First-principles data

Compound	Symmetry	Theory	Magnetic moment [μB/formula unit]
KMgI3	R-3c	r²SCAN+rVV10	0.00